Computed values

With optB88-vdW, we obtain for Ru<sub>4</sub>CeP<sub>12</sub> (Im-3, No. 204) a spin moment of Ce of 0.00 μB.